Computed values

Q: What does ensemble Monte Carlo (on r2SCAN's valleys corrected by HSE06) give for CuBiOSe (P4/nmm, #129)?
A: The transient electron drift velocity averaged over the initial 50 nm at 100 kV/cm is 1.59 10⁷ cm/s and the drift velocity of electrons in an electric field of 100 kV/cm is 1.30 10⁷ cm/s.